DFT results

Crystal; Symmetry; Theory; Result
MgAg4Zn2; I4/mmm, no. 139; r²SCAN; "unit cell volume 241.8 Å³; number of formula units Z 2"
V2O5; Pnma, no. 62; r²SCAN; "unit cell volume 360.1 Å³; number of formula units Z 4"
Nb2C; P-3m1; GGA-PBEsol; "unit-cell volume 41.44 Å³; number of formula units Z 1; volume per atom 13.81 Å³"
perovskite LaRhO3; -; r2SCAN+rVV10; "cell volume 248.2 Å³; number of atoms in the cell 20"
Ni2SnS4; Fd-3m, no. 227; GGA-PBEsol; "unit cell volume 991.4 Å³; number of formula units Z 8; volume per atom 17.70 Å³"
MgZnHg2S4; I-42m, no. 121; r²SCAN; "cell volume V 374.5 Å³; number of formula units Z 2; volume per atom 23.41 Å³"
Mg2Ni3In; R-3m, no. 166; r2SCAN+rVV10; cell volume (hexagonal axes, Z = 3) 267.9 Å³
cotunnite HfO2; Pnma; HSE; cell volume V (12 atoms) 118.7 Å³